Computed values

r²SCAN gives the barium lead telluride BaPbTe2 (space group R-3m, No. 166) a Debye temperature from elastic constants of 172.4 K.

r²SCAN gives Rb2InBiI6 (space group R3) a Debye temperature from elastic constants of 91.19 K.

GGA-PBEsol predicts that Ag2MgSiTe4 (space group I-42m, No. 121) has a Debye temperature from elastic constants of 173.7 K.

GGA-PBEsol predicts that the scandium copper boride ScCuB (space group Cmcm, No. 63) has a Debye temperature from elastic constants of 595.9 K.

GGA-PBEsol predicts that the titanium platinum nickel germanide Ti3Pt2NiGe3 (space group P3m1, No. 156) has a Debye temperature from elastic constants of 362.0 K.

GGA-PBEsol predicts that Nb11Os (space group Immm) has a Debye temperature from elastic constants of 281.4 K.

MACE-MPA-0 (machine-learned potential) predicts that ScSbIn2O6 (space group R3) (1 + 1 superlattice) has a Debye temperature from elastic constants of 326.2 K.

HSE06 predicts that HfAgZnIn intermetallic (space group P4mm, No. 99) has a Debye temperature from elastic constants of 257.2 K.

PET-OMAD-S (machine-learned potential) gives the scandium titanium bismuth phosphide ScTi3Bi2P2 (space group P-3m1, No. 164) (P3m1 atomic arrangement with 2% mixed pairs) a Debye temperature from elastic constants of 330.0 K.

GGA-PBEsol gives ZrTiPd (space group I4mm) a Debye temperature from elastic constants of 310.1 K.

GGA-PBEsol predicts that AsBr2Ca3I (space group P4/mmm, No. 123) has a Debye temperature from elastic constants of 260.4 K.

GGA-PBEsol gives NiSeO4 (space group Cmcm) (remark: not the ground state) a Debye temperature from elastic constants of 454.8 K.

PBEsol+D3(BJ) gives the sodium lanthanum telluride NaLaTe2 (space group R-3m, No. 166) a Debye temperature from elastic constants of 196.8 K.

GGA-PBEsol gives Ca2AuGa3 intermetallic (space group Cm, No. 8) a Debye temperature from elastic constants of 288.0 K.

r²SCAN gives FKRb2Te (space group P4/mmm, No. 123) a Debye temperature from elastic constants of 198.9 K.

LDA gives F4HLi5 (space group R-3m, No. 166) a Debye temperature from elastic constants of 832.0 K.

HSE06 gives the zirconium tin nitride Zr2SnN (space group R-3m, No. 166) a Debye temperature from elastic constants of 355.8 K.

GGA-PBEsol gives ordered Na0.8Li0.2I (space group R-3m, No. 166) a Debye temperature from elastic constants of 165.8 K.

PET-OMAD-S (machine-learned potential) predicts that GaAlSb2 (space group Pmm2) has a Debye temperature from elastic constants of 256.4 K.

GFN1-xTB (tight binding) gives ordered In0.5Ga0.5P (space group P3m1, No. 156) (superlattice with a 1 + 1 repeat) a Debye temperature from elastic constants of 320.5 K.

GGA-PBEsol predicts that CHfN2Nb3 (space group Imm2, No. 44) has a Debye temperature from elastic constants of 570.7 K.

GGA-PBEsol predicts that MoZn2Al intermetallic (space group P4/mmm, No. 123) has a Debye temperature from elastic constants of 429.9 K.

r²SCAN gives GeMgN2 (space group Cm, No. 8) a Debye temperature from elastic constants of 647.9 K.

r²SCAN gives the cesium yttrium scandium selenide Cs2YScSe4 (space group P-3m1, No. 164) a Debye temperature from elastic constants of 234.9 K.

PET-OMAD-S (machine-learned potential) predicts that SiGe (space group I212121) has a Debye temperature from elastic constants of 404.4 K.

GGA-PBEsol gives Ca3F3N (space group P21/m, No. 11) a Debye temperature from elastic constants of 480.0 K.

EAM (force field) gives MoW2Pt12 intermetallic (space group I4/m, No. 87) a Debye temperature from elastic constants of 194.3 K.

r²SCAN gives the calcium antimonide CaSb4 (space group P21/c, No. 14) a Debye temperature from elastic constants of 162.7 K.

GGA-PBEsol gives Al4AsNP2 (space group Pm, No. 6) a Debye temperature from elastic constants of 504.7 K.

r²SCAN gives TiZr4In (space group P2/m) a Debye temperature from elastic constants of 291.9 K.

r²SCAN predicts that AlBInSb3 (space group Imm2, No. 44) has a Debye temperature from elastic constants of 275.2 K.

r²SCAN predicts that PdPt2Se5Te (space group Cm, No. 8) (remark: doubtful: it relaxed to a cell whose proportions differ from the given one's by over 8%) has a Debye temperature from elastic constants of 197.3 K.